Simulation summary

[r²SCAN] Pd7Ge (space group Fm-3m): bulk modulus = 182 GPa
[r2SCAN+U+rVV10] TiGeO3 (space group I4/m): bulk modulus = 39 GPa